DFT results

r2SCAN gives Rh3Sn2 (P-3m1) a ρλ product along the least favorable axis of 29.7 ×10⁻¹⁶ Ω m².
r2SCAN predicts that intermetallic Sr3Ca3Ag4 (Amm2, no. 38) has a plasma frequency ω_p of 3.02 eV, a square root of the mean-square Fermi velocity of 3.76 ×10⁵ m/s, a ρλ of 22.3 ×10⁻¹⁶ Ω m², a plasma frequency along the direction where it is lowest of 2.89 eV, an ω_p,max of 3.17 eV and an electrical resistivity times electron mean free path (ρ·λ) for transport along the best axis of 21.6 ×10⁻¹⁶ Ω m².
r2SCAN gives strontium nickel silicide (SrNi2Si) (R-3m, no. 166) an α²F-weighted log-average phonon energy from r2SCAN of 18.8 meV and a λ⟨ω²⟩ (r2SCAN) of 159 meV².
r2SCAN+U gives lanthanum cobalt hafnium oxide (La2CoHfO6) (P2_1/c, no. 14) (remark: without LO-TO splitting) an ω_max(Γ) of 692 cm⁻¹.
r2SCAN predicts that intermetallic MgV2Ni9 (P4/mmm, no. 123) has an absolute value of the nuclear quadrupole coupling constant of vanadium of 0.523 MHz and a highest pure quadrupole resonance frequency of vanadium of 0.112 MHz.
r2SCAN+U gives the (01-11) surface of Sr3MnSn2O9 (P-3m1) (ending in Sr3O3 over MnSn2O6 and, on the other side, ending in MnSn2O6 over Sr3O3) a mean surface energy γ of 1.25 J/m2, a filled surface-state level above E_v of 0.36 eV, an empty surface state depth below E_C of 0.57 eV and an average isotropic surface stress (positive = tensile) of 1.9 N/m.
r2SCAN predicts that barium magnesium oxide (BaMgO2) (P4/nmm, no. 129) has a barium electric field gradient (V_zz) of 6.01 ×10²¹ V/m², an EFG asymmetry (Ba) of 0.00, an absolute value of the nuclear quadrupole coupling constant of barium of 34.3 MHz, a highest pure quadrupole resonance frequency of barium of 17.1 MHz, a magnesium electric field gradient (V_zz) of 0.95 ×10²¹ V/m² and an EFG asymmetry (Mg) of 0.00.
r2SCAN+rVV10 gives the (110) surface of Ta3W2 (I4/mmm) a surface energy γ of 3.27 J/m2.
r2SCAN predicts that intermetallic La2PdGa3Al4 (P-4m2, no. 115) has an enthalpy of formation of -0.66 eV per atom.
r2SCAN+U predicts that calcium bismuth manganese oxide (CaBiMn2O6) (Pmn2_1, no. 31) has a rigidity modulus of 64.2 GPa, an elastic modulus (E) of 172 GPa, a Poisson's ratio ν of 0.34, a density ρ of 6.76 g/cm3 and a hydrostatic bulk modulus of 174 GPa.
r2SCAN predicts that titanium tungsten nitride (TiWN2) (P4/mmm, no. 123) has a rigidity modulus of 128 GPa and an elastic modulus (E) of 342 GPa.
SCAN+rVV10 gives intermetallic VMn2 (Fd-3m, no. 227) an enthalpy of formation of 0.11 eV per atom.
r2SCAN+rVV10 shifted to the HSE06 gap predicts that C25H25BrO5 (P1, no. 1) has a refractive index at 589 nm at 47° to the c axis of 1.62, a refractive index n for 589 nm light polarised nearly perpendicular to (010) of 1.77 and an index of refraction at 589 nm along a principal axis tilted 32° from a of 1.84.
r2SCAN predicts that intermetallic LaIr3Sn2 (P6/mmm, no. 191) has a reflectance trough wavelength of 480 nm and a reflectance R(λ_dip) of 37 %.
PBEsol gives the (31-1) face of silver oxide (AgO) (C2/c, no. 15) a work function φ of 5.76 eV.
r2SCAN predicts that La2C2O (C2/c, no. 15) has a lanthanum electric field gradient (V_zz) of 21.3 ×10²¹ V/m², an EFG asymmetry (La) of 0.58, an absolute value of the nuclear quadrupole coupling constant of lanthanum of 106 MHz, a highest pure quadrupole resonance frequency of lanthanum of 21.9 MHz, a carbon electric field gradient (V_zz) of -4.83 ×10²¹ V/m² and an EFG asymmetry (C) of 0.11.
r2SCAN+U+rVV10 gives francium cobalt bromide (FrCoBr3) (P6_3/mmc, no. 194) an enthalpy of formation of -1.26 eV per atom.
optPBE-vdW predicts that barium iron tin oxide (Ba3FeSn2O9) (P-3m1, no. 164) (-1.6% axial strain in the [11-20] direction) has a magnetization M of 0.27 Bohr magnetons per atom.
r2SCAN+rVV10 predicts that the Al-terminated Ti3AlC2(0001) (312 MAX type)/Cr(110) interface has a work of separation W_sep of 3.47 J/m2, a W_adh (upper limit 2 × metal surface energy) of 3.47 J/m2 and a film–substrate separation of 2.15 Å.
vdW-DF3-opt2 gives zinc germanide (Zn3Ge) (Pm-3m, no. 221) a lowest zone-center optical phonon frequency (negative if imaginary) of 71.34 cm⁻¹.
r2SCAN gives Ba5In2Al3Sn (P-6m2) a bulk modulus B of 31 GPa.
r2SCAN+rVV10 predicts that AuS2Br (C222_1, no. 20) has an electron effective mass along a of 0.39 m₀, an electron effective mass along the c axis of 0.81 m₀ and an effective electron mass in the b direction of 0.82 m₀.
LDA predicts that sodium beryllium arsenide (NaBeAs) (P6_3/mmc, no. 194) has an average ε_∞ of 8.495 and a directionally averaged long-wavelength refractive index of 2.915.
PBEsol gives rubidium cobalt bismuth chloride (RbCoBiCl6) (P312, no. 149) (ferromagnetic) a cell volume per atom of 30.6 Å3/atom.